Simulation summary

Q: What does r2SCAN+rVV10 give for VS in P63/mmc?
A: The magnetic moment per formula unit is 0.00 μB.

Q: What does r2SCANh give for Li3Ta3OS2F12 in P4/n?
A: The magnetic moment is 0.00 μB per formula unit.